According to r²SCAN, neutral V_Ta in tetragonal N₂NaTa (I-42d) has a ΔM_tot per vacancy of 1 μB.

At the r²SCAN level, triclinic ThV₂O₇·2H₂O (P-1) shows a splitting of the top two valence bands of 0.02 eV.

According to GGA-PBEsol, Sr5Sb2OTe (P4/mmm) has an electron effective mass m* of 0.21 m₀.

At the HSE level, neutral V_Ni (4-fold site) in hexagonal Ni₆P₄Sc (P-6m2) (pure-element reservoirs, 33-atom supercell) (remark: doubtful: it includes the strain energy of another functional's geometry) shows a defect formation energy of 1.3 eV.